First-principles data

With r²SCAN, we obtain for Sc3Au2Zn4 [C2/m] a volume of the unit cell of 316.1 Å³ and a number of atoms in the cell of 18.

Calculations on monoclinic Sn3Cd7 [C2/m] with GGA-PBEsol yield a volume of the unit cell (20 atoms) of 458.1 Å³.

With SevenNet-l3i5+D3(BJ) (machine-learned potential), we obtain for beta-GaSe [P63/mmc] a volume of the unit cell (8 atoms) of 196.7 Å³.

Calculations on tetragonal PdIrTi2 [P4/mmm] with r²SCAN yield a volume of the unit cell (Z = 1) of 60.40 Å³.

With r²SCAN, we obtain for Hf6Ta3Sn4C6 [P-3m1] a volume of the unit cell of 298.1 Å³ and a number of atoms in the cell of 19.

Calculations on CuPdCl6 [C2/m] with r2SCAN+U+rVV10 yield a volume of the unit cell (16 atoms) of 347.4 Å³ and a volume per atom of 21.71 Å³.

With PET-OMat-S (machine-learned potential), we obtain for Li2AlGaSe4 [Pc] a volume of the unit cell (16 atoms) of 381.9 Å³ and a volume per atom of 23.87 Å³.

Calculations on In2Al2N3As [Cmm2] with r2SCAN+D4 yield a volume of the unit cell (16 atoms) of 244.4 Å³.

Calculations on monoclinic Mo2K3Cl12 [P2] with r2SCAN+U+rVV10 yield a volume of the unit cell (Z = 1) of 460.0 Å³ and a volume per atom of 27.06 Å³.

With r²SCAN, we obtain for orthorhombic AuAg2Ca6 [Immm] a volume of the unit cell (Z = 4) of 1089 Å³ and a volume per atom of 30.24 Å³.

Calculations on cubic barium zirconium oxide [Pm-3m] with PET-MAD-S 1.6+D3(BJ) (machine-learned potential) yield a volume of the unit cell of 73.59 Å³, a number of formula units Z of 1 and a volume per atom of 14.72 Å³.

Calculations on trigonal CoMg2Li9O3 [P-3m1] with r²SCAN (remark: doubtful: the run may have ended in a false, metastable or unconverged electronic or spin state) yield a volume of the unit cell of 194.7 Å³ and a number of formula units Z of 1.